First-principles data

formula  space group  method  remark  result
monoclinic AgTi4S8  C2/m, No. 12  r²SCAN  -  energy above the convex hull 0.0 meV per atom; cohesive energy (E_coh) 4.87 eV atom⁻¹; total DOS at the Fermi energy 0.43 per eV per atom; bare Sommerfeld coefficient 13.1 mJ/(mol K²); crystal density 3.56 g/cc
HfNi4Zn2Ge  P4/mmm  PBEsol+DMFT  -  electronic heat capacity coefficient 11.880 mJ/(mol K²)
monoclinic MgPSe2S  C2/m, No. 12  r2SCAN+rVV10  -  C_V,m at 50 K 29.5 J/(mol K); C_V,m at 100 K 64.5 J/(mol K); C_V,m at 200 K 97.5 J/(mol K); C_V,m at 298 K 110.0 J/(mol K); C_V,m at 600 K 120.5 J/(mol K); C_V,m at 1000 K 123.0 J/(mol K)
monoclinic Mn2Ru5  C2/c, No. 15  r²SCAN  -  energy above the convex hull 56 meV per atom; cohesive energy (E_coh) 5.43 eV atom⁻¹; total DOS at the Fermi energy 0.71 per eV per atom; bare Sommerfeld coefficient 11.76 mJ/(mol K²); crystal density 10.87 g/cc
tetragonal Ni8Pd  I4/mmm, No. 139  r2SCAN+DMFT at 600 K with a fixed double counting  -  magnetic-ion PDOS normalized to the total DOS at the poorer DMFT gap edge (0 when the gap is absent or determined by a wide band) 0.00 %; electronic heat capacity coefficient by DMFT 148.5 mJ/(mol K²)
cubic HfRh3B  Pm-3m, No. 221  r²SCAN  -  energy above the convex hull 43 meV per atom; cohesive energy (E_coh) 6.59 eV atom⁻¹; total DOS at the Fermi energy 0.02 per eV per atom; bare Sommerfeld coefficient 0.25 mJ/(mol K²); crystal density 12.03 g/cc; heat of formation with spin-orbit effects included -0.815 eV atom⁻¹
orthorhombic ZrNiBi  Cmcm, No. 63  PBEsol+DMFT  -  electronic heat capacity coefficient 4.290 mJ/(mol K²)
hexagonal Ti2NiSb2  P6_3/mmc, No. 194  r²SCAN  -  energy above the convex hull 168 meV per atom; cohesive energy (E_coh) 4.26 eV atom⁻¹; total DOS at the Fermi energy 0.44 per eV per atom; bare Sommerfeld coefficient 5.15 mJ/(mol K²); crystal density 7.20 g/cc; heat of formation with spin-orbit effects included -0.431 eV atom⁻¹
MgAu2  Cmcm  r²SCAN  -  energy above the convex hull 5 meV per atom; cohesive energy (E_coh) 3.32 eV atom⁻¹; total DOS at the Fermi energy 0.28 per eV per atom; bare Sommerfeld coefficient 2.01 mJ/(mol K²); crystal density 13.24 g/cc; heat of formation with spin-orbit effects included -0.473 eV atom⁻¹
Ca6Pt2Au  Immm  r²SCAN  -  energy above the convex hull 38 meV per atom; cohesive energy (E_coh) 3.77 eV atom⁻¹; total DOS at the Fermi energy 0.35 per eV per atom; bare Sommerfeld coefficient 7.56 mJ/(mol K²); crystal density 5.30 g/cc; heat of formation with spin-orbit effects included -0.720 eV atom⁻¹
rhombohedral Mg2Co3Ga  R-3m, No. 166  PBEsol+DMFT  -  electronic heat capacity coefficient 96.30 mJ/(mol K²)
a-B0.68Na0.17P0.15O1.48  -  r2SCAN+rVV10  a learned potential made the glass  vibrational entropy (300 K) 1.67 k_B per atom; ZPVE 118 meV per atom